We ran phonons alone in r2SCAN, at 300 K on hexagonal SrPd₅ in P6/mmm and found that its electron mean free path λ at room temperature (r2SCAN) is 6.4 nm.